DFT results

formula & space group & theory & highest NQR line (Cl) [MHz] \\
\hline
Fr2LiSbCl6 & Fm-3m & r2SCAN+rVV10 & 11.3 \\